crystal	space group	method	remark	result
rhombohedral Sc3SbO6	R-3	DFT (r2SCAN)	-	total spin moment 0.00 μB/formula unit
orthorhombic CoSr2F6	Cmce	PBE+U	another spin order may be lower	total magnetic moment 3.00 μB per formula unit
monoclinic URbO3Cl	P21/m	DFT (r2SCAN)	-	total magnetic moment 0.00 μB per formula unit
orthorhombic Mg4BaP	Cmcm	DFT (r2SCAN)	-	net moment 0.00 μB per formula unit
orthorhombic PtPd3CoCu5	Pmm2	hybrid DFT (HSE06)	another spin order may be lower	magnetic moment 2.40 μB per formula unit
rhombohedral Y2LaB6C3	R-3m	DFT (r2SCAN)	-	net magnetic moment 0.00 μB/formula unit
Ca3Fe2O5Br2	I4/mmm	DFT (r2SCAN)	other calculations of this phase find no net moment	total magnetic moment 9.41 μB/formula unit
orthorhombic BiVTe	Pmn21	DFT (LDA)	not the ground state	magnetic moment per formula unit 1.86 μB
monoclinic MnMg2B6	C2/m	DFT-PBEsol	another spin order may be lower	magnetic moment per formula unit 2.91 μB
orthorhombic palladium(II) fluoride (PdF2)	Pbcn	hybrid DFT (HSE06)	-	magnetic moment 0.00 μB/formula unit
tetragonal ZnVSc2N	P4/mmm	DFT (r2SCAN)	another spin order may be lower	magnetic moment 1.72 μB per formula unit
monoclinic CuBaSeI	Cc	r²SCAN+rVV10	-	magnetic moment 0.00 μB per formula unit